Calculated properties

Compound	Symmetry	Method	Result
Na2CuInF8	P-1	r2SCAN	hole mass (at 12° from [101]) 6.6 m_e; hole mass (at 26° from a) 19 m_e; hole mass (at 11° from the normal to the ac plane) 31 m_e
monoclinic Mn₂CaF₁₀	C2	r²SCAN+U	magnetic moment 0.00 μB per atom